Calculated properties

Compound	Space group	Method	Unit cell volume [Å³]	Number of atoms in the cell
RbSnBr3	Pm-3m	PET-MAD-S 1.6+D3(BJ) (machine-learned potential)	191.4	5